| compound | symmetry | case | functional | Sn Mössbauer isomer shift with respect to CaSnO3 or SnO2 [mm/s] | Sn quadrupole splitting [mm/s] | EFG Vzz (Sn) [×10²¹ V/m²] | (Vxx − Vyy)/Vzz at the Sn site |
|---|---|---|---|---|---|---|---|
| Sn2Zn2Sb3As | C2 | Mössbauer signal from 119Sn nuclei | r²SCAN+rVV10 | 1.93 | 0.20 | -2.17 | 0.93 |